Simulation summary

| compound | symmetry | functional | result |
|---|---|---|---|
| Ni2CoGa | No. 139 | r2SCAN + spin-orbit coupling | orbital magnetic moment of cobalt with spins along c 0.080 μB; orbital contribution to the Ni magnetic moment with spins oriented along the a axis 0.013 μB; orbital contribution to the Co magnetic moment with spins oriented along the a axis 0.079 μB |
| Mn6Ga2N | No. 123 | r2SCAN + spin-orbit coupling | orbital magnetic moment of nitrogen with spins along c -0.003 μB; orbital contribution to the N magnetic moment with spins oriented along the a axis 0.000 μB |
| NbCoNiGa | No. 216 | r2SCAN + spin-orbit coupling | μ_orb of Co (spins ∥ [1 −1 −1]) 0.046 μB; μ_orb of Ni (spins ∥ [1 −1 −1]) 0.009 μB; μ_orb of Co (spins ∥ [110]) 0.051 μB; μ_orb of Ni (spins ∥ [110]) 0.005 μB |